tetragonal Hf2Hg (I4/mmm); PBEsol; electrical resistivity due to phonon scattering at 300 K along the least resistive direction: 50.73 μΩ cm; ratio of the largest to the smallest principal resistivity: 1.24; resistivity due to phonon scattering at 77 K, calculated with Ziman's formula: 11.66 μΩ cm; temperature coefficient of the phonon-limited resistivity at 300 K: 0.343 % per K; Drude relaxation time at 300 K: 5.3 fs; unscreened plasma energy ħω_p calculated with the PBEsol functional: 4.14 eV
CCdTi2 MAX phase; r2SCAN; electrical resistivity due to phonon scattering at 300 K along the least resistive direction: 11.92 μΩ cm; ratio of the largest to the smallest principal resistivity: 5.31; phonon contribution to the resistivity at 77 K (Ziman formula, r2SCAN meta-GGA): 2.09 μΩ cm; phonon-limited temperature coefficient of resistivity α (r2SCAN, 300 K): 0.404 % per K; electron transport lifetime τtr at 300 K (Drude model, r2SCAN): 17.2 fs; Drude plasma frequency calculated with r2SCAN: 4.18 eV
cubic Co2SiV (Fm-3m); PBEsol; electrical resistivity due to phonon scattering at 300 K along the least resistive direction: 64.56 μΩ cm; mean spin polarisation of the phonon-limited current: 69 %; unsigned mean current spin polarisation with phonon scattering alone: 69 %; highest spin polarisation of the phonon-limited conductivity along any direction: 69 %
hexagonal Ga2Y (P6/mmm); r2SCAN; electrical resistivity due to phonon scattering at 300 K along the least resistive direction: 23.10 μΩ cm; ratio of the largest to the smallest principal resistivity: 2.00; phonon contribution to the resistivity at 77 K (Ziman formula, r2SCAN meta-GGA): 5.55 μΩ cm; phonon-limited temperature coefficient of resistivity α (r2SCAN, 300 K): 0.348 % per K; electron transport lifetime τtr at 300 K (Drude model, r2SCAN): 7.7 fs; Drude plasma frequency calculated with r2SCAN: 4.78 eV